DFT results

PtSn4/ZnO (10-10) Schottky junction by r²SCAN -> interfacial energy per unit area (γ_int) 0.86 J m-2
SiC (11−20) (4H type) with a Pd (001) overlayer by r2SCAN+rVV10 (remark: this method failed its lab check) -> W_sep 3.59 J m-2, adhesion work (no more than twice the surface energy of the metal) 3.59 J m-2, Young–Dupré contact angle 45 °
V4Mn4Co (space group I4/mmm) by r²SCAN (remark: doubtful) -> magnetic moment per atom 0.63 μB/atom
InCdF3 (space group Pm-3m) by GGA-PBEsol -> ΔEf -1.87 eV per atom